Calculated properties

Formula; Space group; Case; Theory; Remark; Result
chalcopyrite AgAlSe2; -; vacancy on the Ag sublattice (V_Ag), Δμ at the growth limit of lowest defect ΔHf; r2SCAN with HSE06 band edges; -; defect formation enthalpy with the Fermi energy at midgap -0.09 eV
NaLaEuH6; P3; -; HSE; -; calculated lowest direct bandgap 1.78 eV
hexagonal BaAl2O4; P63; Mg on Al's site, site 2b at 1/3 2/3 0.8; r2SCAN with HSE06 band edges; -; "(0/-1) thermodynamic transition level above the valence band edge 1.59 eV; (0/-1) thermodynamic transition level below the conduction band edge 4.21 eV"
TiPdNiGa; F-43m, #216; -; GGA-PBEsol; without LO-TO splitting; top zone-centre optical mode 227 cm⁻¹
Sc2ZrPt; Cmcm; -; r²SCAN; -; ρ_calc 7.26 g/cm³
Pt3NiTe8; R-3m; -; HSE06+D3(BJ); -; calculated band-gap energy 0.00 eV
V5Co8; R-3m, #166; -; r²SCAN; -; "dNN(Co–Co) 2.26 angstrom; minimum vanadium–cobalt bond distance d_min 2.35 angstrom; dNN(V–V) 2.47 angstrom"
Au3Sn2; P-3m1, #164; -; r²SCAN; -; electronic DOS at the Fermi energy 0.32 per eV per atom